First-principles data

| crystal | space group | functional | result |
|---|---|---|---|
| HfZr2S6 | P-3m1 | r²SCAN+D3(BJ) | volume of the unit cell (9 atoms) 202.7 Å³; volume per atom 22.52 Å³ |
| ε-InSe | P-6m2 | PBEsol+D3(BJ) | unit cell volume 226.0 Å³; number of atoms in the cell 8; volume per atom 28.25 Å³ |
| AlB3N4 | P-6m2 | MACE-MPA-0+D3(BJ) (machine-learned potential) | conventional cell volume (Z = 1) 84.50 Å³; volume per atom 10.56 Å³ |
| SnY$_2$MgN$_4$ | No. 121 | DFT-LDA | volume of the unit cell (16 atoms) 253.1 Å³ |